DFT results

PET-OMat-S (machine-learned potential) gives Au<sub>2</sub>CaSrP<sub>2</sub> [Imm2] a cell volume per atom of 22 Å3/atom.
LAK predicts that PbS2 [I4/mcm] has a cell volume per atom of 25 Å3/atom.
HSE06 gives NiGdO<sub>2</sub> [C2/m] a cell volume per atom of 16 Å3/atom.
r2SCAN gives InGeSi [C2/m] a cell volume per atom of 24 Å3/atom.
r²SCAN+U+rVV10 gives Fe2NbBr8 [C2/m] a cell volume per atom of 30 Å3/atom.
r2SCAN predicts that Sr2ScSbO6 [I4/m] has a cell volume per atom of 13 Å3/atom.
r²SCAN+rVV10 gives Zr4AlC3 [P63/mmc] a cell volume per atom of 15 Å3/atom.
PBEsol gives In2GaAlP4 [P-4m2] a cell volume per atom of 23 Å3/atom.
HSE06 gives InYAgNaI<sub>6</sub> [R3] a cell volume per atom of 41 Å3/atom.
r2SCAN predicts that LaScIr4 [F-43m] has a cell volume per atom of 18 Å3/atom.
SCAN gives W<sub>4</sub>ZrSc [F-43m] a cell volume per atom of 18 Å3/atom.
optB86b-vdW predicts that VTi<sub>2</sub>Si<sub>3</sub> [Amm2] has a cell volume per atom of 14 Å3/atom.